{"formula": "SrTiTa2S6", "sg": "P-31m, trigonal", "xc": "r2SCAN meta-GGA", "total magnetic moment per formula unit [μB]": 0.00}
{"formula": "europium borate", "sg": "P2_1/m, monoclinic", "xc": "r2SCAN meta-GGA", "remark": "the magnetic order is undecided", "net moment per formula unit [μB]": 0.00}
{"formula": "NaFeMoO5", "sg": "C2/c", "xc": "r2SCAN meta-GGA", "magnetic moment [μB/formula unit]": 0.00}
{"formula": "NaPtB", "sg": "Cmce, orthorhombic", "xc": "r2SCAN meta-GGA", "magnetic moment [μB/formula unit]": 0.00}
{"formula": "MnTi2PbO6", "sg": "R3", "xc": "WC", "remark": "another spin order may be lower", "net moment m per formula unit [μB]": 5.0}
{"formula": "Y4Cu7Be2Si7", "sg": "Pmm2, orthorhombic", "xc": "GGA-PBE", "net magnetic moment [μB per formula unit]": 0.00}
{"formula": "CsIn(TeO3)BrCl", "sg": "P2_1/c, monoclinic", "xc": "r2SCAN meta-GGA", "total spin moment [μB per formula unit]": 0.00}
{"formula": "chalcopyrite copper aluminum ditelluride", "xc": "GGA-PBE", "magnetic moment [μB/formula unit]": 0.00}
{"formula": "ArCaCl2", "sg": "R-3m, rhombohedral", "xc": "r2SCAN+rVV10", "total spin moment per formula unit [μB]": 0.00}
{"formula": "MnFe2Sn3", "sg": "Cmmm", "xc": "DFT-LDA", "magnetic moment [μB/formula unit]": 5.69}
{"formula": "Th2CoB10", "sg": "Pbam", "xc": "r2SCAN meta-GGA", "net moment per formula unit [μB]": 0.00}
{"formula": "Li5IrO4", "sg": "C2/m, monoclinic", "xc": "r2SCAN meta-GGA", "net moment per formula unit [μB]": 0.00}
{"formula": "Mn2AlSi", "sg": "P4/mmm, tetragonal", "xc": "HSE06 hybrid DFT", "remark": "doubtful: the cells may be in different spin or electronic states, so their differences needn't come from the stated change; another spin order may be lower", "magnetic moment [μB/formula unit]": 2.93}
{"formula": "KSrNb2O6F", "sg": "Ima2", "xc": "r2SCAN meta-GGA", "magnetic moment [μB per formula unit]": 0.00}
{"formula": "MnSb", "sg": "P63/mmc", "xc": "GGA-PBEsol", "magnetic moment [μB per formula unit]": 2.85}
{"formula": "MgRhO3", "sg": "R-3, rhombohedral", "xc": "r2SCAN meta-GGA", "net moment m per formula unit [μB]": 1.0}
{"formula": "CaYBiS4", "sg": "P2/m", "xc": "r2SCAN+rVV10", "net moment m per formula unit [μB]": 0.00}
{"formula": "Pt2InSe3", "sg": "P-3m1, trigonal", "xc": "r2SCAN+rVV10", "total magnetic moment [μB per formula unit]": 0.00}
{"formula": "AuFeP", "sg": "P-62m, hexagonal", "xc": "GGA-PBE", "remark": "another spin order may be lower", "total spin moment per formula unit [μB]": 2.61}
{"formula": "NiMnCrO4", "sg": "Imma, orthorhombic", "xc": "r2SCAN+U", "remark": "the magnetic order is undecided", "magnetic moment per formula unit [μB]": 5.00}
{"formula": "TiVCo6N2", "sg": "Fm-3m, cubic", "xc": "DFT-LDA", "remark": "another spin order may be lower", "total magnetic moment [μB/formula unit]": 6.26}
{"formula": "MgGa4", "sg": "P-3m1, trigonal", "xc": "r2SCAN+rVV10", "net magnetic moment [μB/formula unit]": 0.00}
{"formula": "Hf4N3Cl2", "sg": "R3m", "xc": "r2SCAN+rVV10", "magnetic moment [μB per formula unit]": 0.00}
{"formula": "K2CuTaSe4", "sg": "Fddd, orthorhombic", "xc": "r2SCAN+rVV10", "total spin moment [μB per formula unit]": 0.00}